First-principles data

Crystal, Space group, System, Functional, Remark, Result
Ga2Al2GeO8, C2/m, -, HSE06, -, calculated E_g (direct) 5.02 eV; calculated fundamental gap including spin–orbit effects 4.97 eV
Sn2MnCaBr8, "P2/m, no. 10", -, r²SCAN+U+rVV10, -, Mn-projected spin moment magnitude from a calculation with spin-orbit coupling 4.57 μB
(10-10) 2H-silver indium oxide surface, -, "terminated by AgO2 over 2 In, from the bulk band edges", HSE06, -, E_vac − E_CBM 4.9 eV
hexagonal PdTe (10-10) grown on rhombohedral CdCN2 (01-12), -, -, r²SCAN+rVV10, this method failed a lab check: work of separation, interface separation energy 0.37 J/m2
Au8Ag2Ni, "C2/m, no. 12", -, r2SCAN, -, net spin moment 0.0 μB per atom
Cu2ScMg, "P63/mmc, no. 194", -, PET-OMat-S (machine-learned potential), -, incompressibility 77 GPa
VMgAgO4, "I-4, no. 82", -, r2SCAN, -, α_e 4.33; electron polaron stabilization energy 221 meV; e⁻ polaron eff. mass 7.7 m0; effective LO phonon energy ħω_LO 48 meV
rhombohedral RbLaS2 (10-11) grown on tetragonal CuGaSe2 (110), -, -, r²SCAN+rVV10, -, interface separation energy 0.452 J/m2; shortest interfacial contact distance 2.28 Å; interfacial dipole shift -1.69 eV
ZnCoBaP, "P4/nmm, no. 129", -, r²SCAN+rVV10, -, D(E_F) 0.48 per eV per atom
MgZrIrCo, F-43m, -, r2SCAN, -, softest optical mode frequency at q = 0 (negative if unstable) 176.2 cm^-1
Sr2AgAl7, P4mm, -, r2SCAN, -, absorption cross section per unit volume of a small sphere in water from 400 to 700 nm 11 μm²/μm³; absorption cross section per unit volume of a small sphere in water from 700 to 1350 nm 4.6 μm²/μm³
Au3Pd12Ta, "P4/mmm, no. 123", -, r2SCAN, -, Fermi-level density of states g(E_F) in the presence of SOC 0.82 per eV per atom
Ti4N3, "Cmmm, no. 65", -, r2SCAN, -, superconducting gap Δ 0.23 meV; spread in the pairing gap Δ 85 %; λ_L 58 nm; coherence length ξ 230 nm; renormalized Sommerfeld coefficient γ_0(1 + λ_ep) 12 mJ/(K² mol of formula units); N(E_F) for both spins 0.52 per eV per atom
Bi2Ca3Te6, "R-3m, no. 166", -, r²SCAN+rVV10, without LO-TO splitting, maximum zone-center phonon frequency (no LO-TO splitting) 228 cm^-1
Mo4IrRhCo2, P4/mmm, 1 + 1 superlattice, HSE06, -, density of electronic states g(E) within roughly 0.4 eV on either side of the Fermi level 0.413 states/eV per atom
SnZn2Te4, "P-42m, no. 111", -, HSE06 with spin–orbit coupling, -, Seebeck coefficient α at 300 K without doping -157 μV K⁻¹; Seebeck coefficient α at 600 K without doping -130 μV K⁻¹; Seebeck coefficient α at 900 K without doping -105 μV K⁻¹